Calculated properties

Q: What does r2SCAN meta-GGA give for TiAg3 (I4/mmm)?
A: The elastic constant C12 is 92.81 GPa, the elastic constant C13 is 99.98 GPa, the elastic constant C33 is 134.1 GPa, the elastic constant C44 is 66.98 GPa, the largest spin moment on one atom is 0.853 μB and the Poisson's ratio (Hill average) is 0.337.